Calculated properties

With rev-vdW-DF2, we obtain for WSiP₃ [#166] a shear modulus G of 42.3 GPa and an E of 104 GPa.
Calculations on Cs₂CrTiS₄ [#70] with r²SCAN+rVV10 yield a centroid of the occupied S 3p PDOS (E_VBM = 0) of -3.19 eV.
With r2SCAN, we obtain for Mn₂Fe [#15] a shear modulus G of 65.6 GPa, an E of 157 GPa, a Poisson ratio of 0.20, a ρ of 7.09 g/cm³, an incompressibility K of 85.6 GPa and a universal anisotropy index (5G_V/G_R + K_V/K_R − 6) of 0.64.
Calculations on hole-type charge carriers in InTeSe₃ [#11] with r²SCAN + SOC (remark: The undoped crystal's own electrons and holes change the coefficient by 10 μV/K or more up to 10²¹ per cm³ at 300 K, up to 10²¹ at 600 K and up to 10²¹ at 900 K, and the second set's often at heavier doping and lower temperature too. Those values hang on the overlap, and on giving electrons and holes the same relaxation time. r2SCAN can close a real gap. HSE06 gives these bands no gap) yield a maximum S²σ/τ at 300 K of 1.9 ×10¹⁰ W/(m K² s), a maximum S²σ/τ at 600 K of 5.8 ×10¹⁰ W/(m K² s) and a maximum S²σ/τ at 900 K of 7.3 ×10¹⁰ W/(m K² s).